Computed values

Q: What does r2SCAN+rVV10 give for KMgHF2 (space group P-3m1)?
A: The formation energy per atom is -2.5 eV/atom.

Q: What does LDA give for ordered Mg0.5Zn0.5O (space group P3m1)?
A: The frequency of the lowest Γ-point optical mode (negative values denote imaginary frequencies) is 130.8 cm-1.

Task: estimate the G0W0 with the Wannier-Mott model (from r2SCAN) result for LiZn2AlS4 (space group I-42m) (remark: with the Wannier-Mott model standing in for that equation).
Answer: calculated optical bandgap at the G0W0/BSE level 4.64 eV

Task: estimate the r²SCAN result for La3Po4 (space group I-43d).
Answer: V/N 35 Å3/atom